DFT results

1. Cu₂PdSi (I4̄m2): r²SCAN Bader partial charge averaged over Cu sites 0.13 e, Bader partial charge averaged over Pd sites -0.53 e, Bader partial charge averaged over Si sites 0.27 e
2. SrMnF5 (C2/c): r2SCAN+U Bader partial charge averaged over Sr sites 1.76 e, Bader partial charge averaged over Mn sites 2.03 e, Bader partial charge averaged over F sites -0.76 e
3. Li₃Pu₃VS₈ (R3̄m): r²SCAN Bader partial charge averaged over Li sites 0.91 e, Bader partial charge averaged over Pu sites 1.86 e, Bader partial charge averaged over V sites 1.57 e, Bader partial charge averaged over S sites -1.23 e
4. PtIn6Si2O9 (Fm-3m): r²SCAN Bader partial charge averaged over Pt sites -1.37 e, Bader partial charge averaged over In sites 1.41 e, Bader partial charge averaged over Si sites 3.30 e, Bader partial charge averaged over O sites -1.52 e
5. AuZn₅Ga₂ (Cm): r²SCAN Bader partial charge averaged over Au sites -0.86 e, Bader partial charge averaged over Zn sites 0.15 e, Bader partial charge averaged over Ga sites 0.07 e
6. Ca₂LaRh₉ (R3̄m): r²SCAN Bader partial charge averaged over Ca sites 1.35 e, Bader partial charge averaged over La sites 1.59 e, Bader partial charge averaged over Rh sites -0.48 e
7. BaNi3Sn2 (P63/mmc): r²SCAN Bader partial charge averaged over Ba sites 1.17 e, Bader partial charge averaged over Ni sites -0.29 e, Bader partial charge averaged over Sn sites -0.14 e
8. SrAgGaSn₂ (I4̄m2): r²SCAN Bader partial charge averaged over Sr sites 1.44 e, Bader partial charge averaged over Ag sites -0.46 e, Bader partial charge averaged over Ga sites -0.14 e, Bader partial charge averaged over Sn sites -0.42 e